First-principles data

Calculations on V$_4$FeRu$_3$ (#47) with r2SCAN meta-GGA yield a unit cell volume of 105.3 Å³ and a number of formula units Z of 1.

Calculations on Hf$_3$Ru$_3$BiAs$_2$ (#143) with DFT (PBE) yield a cell volume V of 160.7 Å³ and a number of formula units Z of 1.

With SevenNet-0+D3(BJ) (machine-learned potential), we obtain for LuInGa$_2$O$_6$ (#164) a cell volume (Z = 1) of 118.4 Å³.

Calculations on Ta2W2Ru (I4/mmm) with HSE06 hybrid DFT yield a cell volume V (10 atoms) of 161.4 Å³.

With r2SCAN meta-GGA, we obtain for CdInSbS (#160) a volume of the conventional unit cell (hexagonal axes, Z = 3) of 363.1 Å³.

Calculations on Hf2TiSe6 (R-3) with r2SCAN+D3(BJ) yield a volume of the unit cell (hexagonal axes, Z = 3) of 651.3 Å³.

With PET-OMAD-S (machine-learned potential), we obtain for CdAu$_3$ (#221) a cell volume V (Z = 1) of 69.82 Å³.

With DFT-LDA, we obtain for rock-salt InAs (#225) a cell volume of 176.0 Å³ and a number of formula units Z of 4.